Calculations on USi<sub>3</sub> in #221 with DFT-PBEsol yield a net magnetic moment of 0.00 μB per formula unit.
With DFT-PBE, we obtain for BiBa<sub>2</sub>I in #166 a total magnetic moment of 0.00 μB per formula unit.
With DFT (r2SCAN), we obtain for MgGeN<sub>2</sub> in #122 a magnetic moment of 0.00 μB per formula unit.
With DFT (r2SCAN), we obtain for TlRuSr<sub>2</sub>O<sub>6</sub> in #225 (remark: not the ground state) a total magnetic moment of 3.0 μB per formula unit.
Calculations on AuNaF<sub>4</sub> in #140 with r2SCAN+rVV10 yield a magnetic moment of 0.00 μB/formula unit.
With r2SCAN+U, we obtain for Mn8Sb15O29(AsO4) in Pm a total magnetic moment of 0.00 μB per formula unit.
Calculations on Al<sub>2</sub>CoAg in #160 with DFT-PBE (remark: another spin order may be lower) yield a net magnetic moment of 1.03 μB per formula unit.
Calculations on Hf<sub>3</sub>PSe<sub>3</sub> in #221 with r2SCAN+rVV10 yield a magnetic moment per formula unit of 0.00 μB.
With hybrid DFT (HSE06), we obtain for GaRuFe in #6 (remark: another spin order may be lower) a total magnetic moment of 4.14 μB/formula unit.
With r2SCAN+rVV10, we obtain for InMg<sub>7</sub>K<sub>8</sub>OF<sub>23</sub> in #99 a total magnetic moment per formula unit of 0.00 Bohr magnetons.
With optB88-vdW, we obtain for Re<sub>3</sub>WSe<sub>2</sub>Te<sub>6</sub> in #156 (remark: another spin order may be lower) a magnetic moment of 1.50 μB/formula unit.
Calculations on MnPd4In in P21/m with DFT (r2SCAN) yield a M<sub>tot</sub> of 0.00 μB per formula unit.
With DFT (r2SCAN), we obtain for Hf5Te4 in I4/m a total magnetic moment per formula unit of 0.00 μB.
With r2SCAN+U+rVV10, we obtain for V<sub>2</sub>LiCl<sub>6</sub> in #149 a magnetic moment per formula unit of 0.00 μB.
With DFT (r2SCAN), we obtain for HfMnMgS<sub>4</sub> in #74 a total spin moment of 0.00 μB per formula unit.
Calculations on FeRb<sub>2</sub>Br<sub>5</sub> in #107 with hybrid DFT (HSE06) (remark: not the ground state) yield a total magnetic moment of 5.00 μB per formula unit.
With DFT (r2SCAN), we obtain for PtPdCo<sub>6</sub>Ti<sub>8</sub> in #10 (remark: another spin order may be lower) a total spin moment of 6.69 μB per formula unit.
With HSEsol, we obtain for Cs3RbBr4 in Pm-3m a magnetic moment of 0.00 μB per formula unit.
Calculations on PbCoNaO<sub>4</sub> in #63 with DFT (r2SCAN) yield a net magnetic moment of 0.00 μB/formula unit.
With DFT (r2SCAN), we obtain for BaCaO₂ in P4/mmm a magnetic moment of 0.00 μB/formula unit.
Calculations on WMg<sub>3</sub>O<sub>6</sub> in #14 with DFT (r2SCAN) yield a total magnetic moment per formula unit of 0.00 μB.
Calculations on As2S3 in P4132 with DFT (r2SCAN) yield a M<sub>tot</sub> of 0.00 μB per formula unit.
With DFT (r2SCAN), we obtain for CaGeO<sub>3</sub> in #15 a magnetic moment per formula unit of 0.00 μB.
With r2SCAN+rVV10, we obtain for Cr<sub>5</sub>Bi<sub>2</sub>O<sub>18</sub> in #5 a total spin moment of 0.00 μB per formula unit.
With DFT-PBE, we obtain for NiCoFe<sub>2</sub>B<sub>4</sub> in #6 (remark: another spin order may be lower) a magnetic moment of 1.35 μB per formula unit.
With DFT (r2SCAN), we obtain for Mg3Sb2 in P-3m1 a net moment of 0.00 μB/formula unit.
Calculations on Co3CdN in Pm-3m with WC yield a total spin moment per formula unit of 3.01 μB.
With DFT (r2SCAN), we obtain for Cr<sub>7</sub>Se<sub>8</sub> in #12 a magnetic moment of 26.00 μB per formula unit.
Calculations on CoMg<sub>3</sub>O<sub>4</sub> in #217 with r2SCAN+U (remark: the magnetic order is undecided) yield a total spin moment of 3.00 μB/formula unit.
With DFT-PBE, we obtain for perovskite MoEuO<sub>3</sub> a M<sub>tot</sub> of 0.00 μB per formula unit.
With hybrid DFT (HSE06), we obtain for RuNdAsO in #129 (remark: other calculations of this phase find no net moment) a net moment of 3.00 μB/formula unit.
Calculations on In<sub>2</sub>Zn<sub>2</sub>Se<sub>5</sub> in #6 with r2SCAN+rVV10 yield a total magnetic moment of 0.00 μB/formula unit.